Simulation summary

Al₂Zn₁₀La in Fmmm by r2SCAN -> mean atoms-in-molecules (AIM) basin volume for La 21.9 Å³, mean atoms-in-molecules (AIM) basin volume for Zn 16.1 Å³, mean atoms-in-molecules (AIM) basin volume for Al 13.0 Å³
BiIn₂Au₈ in P1̄ by r2SCAN -> mean atoms-in-molecules (AIM) basin volume for Au 20.8 Å³, mean atoms-in-molecules (AIM) basin volume for In 17.6 Å³, mean atoms-in-molecules (AIM) basin volume for Bi 23.5 Å³
ScYAs in I4/mmm by r2SCAN -> mean atoms-in-molecules (AIM) basin volume for Y 18.2 Å³, mean atoms-in-molecules (AIM) basin volume for Sc 14.9 Å³, mean atoms-in-molecules (AIM) basin volume for As 33.0 Å³
Sc5Zn2Bi in I4/mcm by r2SCAN -> mean atoms-in-molecules (AIM) basin volume for Sc 14.3 Å³, mean atoms-in-molecules (AIM) basin volume for Zn 29.3 Å³, mean atoms-in-molecules (AIM) basin volume for Bi 40.9 Å³
NaMoO₆P in P2₁/c by r2SCAN -> mean atoms-in-molecules (AIM) basin volume for Na 9.2 Å³, mean atoms-in-molecules (AIM) basin volume for Mo 8.9 Å³, mean atoms-in-molecules (AIM) basin volume for P 2.7 Å³, mean atoms-in-molecules (AIM) basin volume for O 15.5 Å³
InPd₈Ge₂ in C2/m by r2SCAN -> mean atoms-in-molecules (AIM) basin volume for Pd 17.0 Å³, mean atoms-in-molecules (AIM) basin volume for In 15.5 Å³, mean atoms-in-molecules (AIM) basin volume for Ge 12.1 Å³
KTl2AlF6 in Fm-3m by r2SCAN -> mean atoms-in-molecules (AIM) basin volume for K 16.8 Å³, mean atoms-in-molecules (AIM) basin volume for Tl 28.5 Å³, mean atoms-in-molecules (AIM) basin volume for Al 3.0 Å³, mean atoms-in-molecules (AIM) basin volume for F 14.2 Å³
PrRuSi2 in P21/m by r2SCAN -> mean atoms-in-molecules (AIM) basin volume for Pr 20.1 Å³, mean atoms-in-molecules (AIM) basin volume for Ru 20.3 Å³, mean atoms-in-molecules (AIM) basin volume for Si 17.2 Å³
Y2Fe5Si4 in Fmmm by r2SCAN -> mean atoms-in-molecules (AIM) basin volume for Y 15.1 Å³, mean atoms-in-molecules (AIM) basin volume for Fe 14.5 Å³, mean atoms-in-molecules (AIM) basin volume for Si 16.4 Å³
Sc₈As₃PS₃ in R3̄m by r2SCAN -> mean atoms-in-molecules (AIM) basin volume for Sc 13.0 Å³, mean atoms-in-molecules (AIM) basin volume for As 30.0 Å³, mean atoms-in-molecules (AIM) basin volume for P 26.5 Å³, mean atoms-in-molecules (AIM) basin volume for S 26.4 Å³
ZnPd₃Ca₃ in Cmcm by r2SCAN -> mean atoms-in-molecules (AIM) basin volume for Ca 14.8 Å³, mean atoms-in-molecules (AIM) basin volume for Pd 29.8 Å³, mean atoms-in-molecules (AIM) basin volume for Zn 20.2 Å³
La₂Si₄CN₆ in Pnma by r2SCAN -> mean atoms-in-molecules (AIM) basin volume for La 18.7 Å³, mean atoms-in-molecules (AIM) basin volume for Si 3.6 Å³, mean atoms-in-molecules (AIM) basin volume for C 18.2 Å³, mean atoms-in-molecules (AIM) basin volume for N 15.2 Å³